Task: estimate the HSE06, with r2SCAN's spin-orbit correction result for KBiO$_2$ (space group C2/c).
Answer: theoretical band gap energy E$_g$ of the photodiode material 2.67 eV

Task: estimate the HSE06, with r2SCAN's spin-orbit correction result for KInTe2 (space group I4/mcm).
Answer: theoretical band gap energy E$_g$ of the photodiode material 1.61 eV

Q: What does HSE06, with r2SCAN's spin-orbit correction give for Mg$_5$CdS$_6$ (space group C2/m)?
A: The theoretical band gap energy E$_g$ of the photodiode material is 3.07 eV.

Task: estimate the HSE06, with r2SCAN's spin-orbit correction result for LiSnS (space group C2/m) (wavelength: 980, thickness: 1500, diameter: 20, bias: 2, gap: HSE06, bands: hse06).
Answer: theoretical band gap energy E$_g$ of the photodiode material 0.91 eV